Calculated properties

At the DFT (r2SCAN) level, Ba2RuOF6 (space group Cc, no. 9) shows an average QTAIM atomic volume of Ba of 23.2 Å^3, an average QTAIM atomic volume of Ru of 10.7 Å^3, an average QTAIM atomic volume of O of 12.2 Å^3 and an average QTAIM atomic volume of F of 14.3 Å^3.

According to DFT (r2SCAN), a TaB2/In2AsP(001) Schottky contact has an interfacial energy per unit area (γ_int) of 1.13 J m-2.

At the r2SCAN+rVV10 level, glassy CH (atomic ratio C:H = 61:39, ρ = 1.629 g/cm³) (remark: a learned potential made the glass; this method failed its lab check; its conductivities tend to be low) shows an Allen–Feldman (AF) thermal conductivity at T = 300 K of 0.863 W/(m K) and a thermal diffusivity a (T = 300 K) of 0.520 mm²/s.

At the r2SCAN+SOC level, W2FeB2 (space group P4/mbm, no. 127) shows an orbital contribution to the Fe magnetic moment with spins oriented along the c axis of 0.123 μ_B.